{"formula": "orthorhombic Tl₂AgNbS₄", "sg": "Fddd", "xc": "r2SCAN+rVV10", "cell volume (Z = 8) [Å³]": 1700}